First-principles data

Formula & Space group & Theory & Result \\
\hline
PdBaTe & P-6m2 & DFT (PBEsol) & DOS near EF (about ±0.2 eV) 0.145 states/eV per atom; Hill shear modulus 27.85 GPa; Young's modulus (Voigt–Reuss–Hill average) 72.04 GPa; C11 116.5 GPa; C12 63.83 GPa; C13 28.68 GPa \\
CoPO4 & Cmcm & r2SCAN+U shifted to the HSE06 gap & computed E_onset − Eg 0.05 eV; direct absorption edge (α = 10 μm⁻¹) 2.91 eV; absorption coefficient at 589 nm from direct transitions 0.00 per μm; ideal PCE at 0.5 μm absorber thickness (direct transitions only) 7.3 % \\